Simulation summary

K<sub>2</sub>TlAlS<sub>4</sub> (I-4) by r2SCAN, averaged at 300 K → average hole effective mass 1.67 m0
NiAs-type BaO (P63/mmc) by r2SCAN, averaged at 300 K → average hole effective mass 1.22 m0
ZnAlAsSe (Pmm2) by r2SCAN, averaged at 300 K → average hole effective mass 0.40 m0
LiAgMgS<sub>2</sub> (P3m1) by r2SCAN, averaged at 300 K → average hole effective mass 1.31 m0
BaYInTe<sub>3</sub> (Imm2) by PBE, averaged at 300 K → average hole effective mass 0.40 m0
sodium bismuth sulfide (P4/nmm) by r2SCAN+rVV10, averaged at 300 K → average hole effective mass 0.36 m0
CuTe<sub>2</sub>Br (P2<sub>1</sub>/c) by r2SCAN+rVV10, averaged at 300 K → average hole effective mass 1.51 m0
Pb2IBr2Cl (Pmc21) by r2SCAN+rVV10, averaged at 300 K → average hole effective mass 0.76 m0
LuOI (P4/nmm) by a calculation of effective masses (r2SCAN on HSE06+D3's structure, without spin-orbit coupling) → average hole effective mass 0.64 m0, electron density-of-states effective mass 4.55 m0, effective electron mass m<sub>n</sub>* in the direction of lowest mass 1.59 m0, largest principal value of the conduction-band effective mass tensor 3.52 m0, interband spacing to the next-higher band at the electron band edge 0.04 eV, hole DOS mass 3.21 m0
alpha-SnSe (Pnma) by r2SCAN, averaged at 300 K → average hole effective mass 0.29 m0; vs lab value: hole mass = 0.15 m_e (orthorhombic, distorted NaCl)
CsSn2I5 (I4/mcm) by r2SCAN+rVV10, averaged at 300 K → average hole effective mass 1.60 m0
CuPt<sub>2</sub>S<sub>4</sub> (P2/m) by r2SCAN, averaged at 300 K → average hole effective mass 0.773 m0
SrTeO4 (P2/c) by a calculation of effective masses (r2SCAN on HSE06's structure, without spin-orbit coupling) → average hole effective mass 3.05 m0, electron density-of-states effective mass 0.55 m0, effective electron mass m<sub>n</sub>* in the direction of lowest mass 0.50 m0, largest principal value of the conduction-band effective mass tensor 0.64 m0, interband spacing to the next-higher band at the electron band edge 2.12 eV, hole DOS mass 3.85 m0
RbPb2Nb3O10 (Pc) by r2SCAN, averaged at 300 K → average hole effective mass 0.90 m0
Ga<sub>2</sub>GeSe<sub>2</sub> (P3m1) by r2SCAN, averaged at 300 K → average hole effective mass 0.43 m0
Cd2SBr2 (R-3m) by a calculation of effective masses (r2SCAN on HSE06+D3's structure, without spin-orbit coupling) → average hole effective mass 1.58 m0, electron density-of-states effective mass 0.92 m0, effective electron mass m<sub>n</sub>* in the direction of lowest mass 0.32 m0, largest principal value of the conduction-band effective mass tensor 0.86 m0, interband spacing to the next-higher band at the electron band edge 2.96 eV, hole DOS mass 4.71 m0
MgGa<sub>2</sub>GeO<sub>6</sub> (R3) by r2SCAN, averaged at 300 K → average hole effective mass 2.66 m0
SiSbH (Cmc2<sub>1</sub>) by r2SCAN+rVV10, averaged at 300 K → average hole effective mass 0.48 m0
Zn<sub>3</sub>SiAs<sub>2</sub>Se<sub>2</sub> (P-4m2) by a calculation of effective masses (r2SCAN on HSE06's structure, without spin-orbit coupling) → average hole effective mass 0.55 m0, electron density-of-states effective mass 0.13 m0, effective electron mass m<sub>n</sub>* in the direction of lowest mass 0.14 m0, largest principal value of the conduction-band effective mass tensor 0.17 m0, interband spacing to the next-higher band at the electron band edge 0.19 eV, hole DOS mass 1.59 m0
BaAu<sub>2</sub>GeSe<sub>4</sub> (P-42<sub>1</sub>c) by r2SCAN+rVV10, averaged at 300 K → average hole effective mass 1.46 m0
TlFeSe<sub>2</sub> (Fdd2) by r2SCAN+rVV10, averaged at 300 K → average hole effective mass 0.81 m0
RuMo<sub>2</sub>Se<sub>4</sub> (P-1) by r2SCAN, averaged at 300 K → average hole effective mass 1.01 m0
Rb<sub>2</sub>BiInBr<sub>6</sub> (P-1) by r2SCAN+rVV10, averaged at 300 K → average hole effective mass 0.23 m0
Ca<sub>2</sub>H<sub>3</sub>Br (P-3m1) by r2SCAN+rVV10, averaged at 300 K → average hole effective mass 0.28 m0